Calculated properties

Calculations on Zr₁₁Sb₁₈ in I4̄2d, no. 122 with r2SCAN yield an energy above hull of 23 meV/atom, a cohesive energy of 4.40 eV/atom, a states at Fermi level of 0.30 per eV per atom, an unenhanced Sommerfeld coefficient of 20.6 mJ/(mol K²), a density of 7.55 g/cm³ and a formation energy with spin-orbit coupling of -0.663 eV/atom. With r2SCAN+rVV10, we obtain for ordered Mg₀.₂Cd₀.₈S in R3m, no. 160 an isochoric heat capacity (50 K) of 15.8 J/(mol K), an isochoric heat capacity (100 K) of 28.2 J/(mol K), an isochoric heat capacity (200 K) of 41.4 J/(mol K), an isochoric heat capacity (298 K) of 45.6 J/(mol K), an isochoric heat capacity (600 K) of 48.8 J/(mol K) and an isochoric heat capacity (1000 K) of 49.4 J/(mol K). With r2SCAN, we obtain for SnPd₂Mg₈ in C2/m, no. 12 an energy above hull of 78 meV/atom, a cohesive energy of 2.58 eV/atom, a states at Fermi level of 0.32 per eV per atom, an unenhanced Sommerfeld coefficient of 8.2 mJ/(mol K²), a density of 3.73 g/cm³ and a formation energy with spin-orbit coupling of -0.295 eV/atom. Calculations on MoMnIrGe in F-43m with r2SCAN yield an energy above hull of 97 meV/atom, a cohesive energy of 5.21 eV/atom, a states at Fermi level of 0.32 per eV per atom, an unenhanced Sommerfeld coefficient of 3.04 mJ/(mol K²), a density of 12.29 g/cm³ and a formation energy with spin-orbit coupling of -0.235 eV/atom.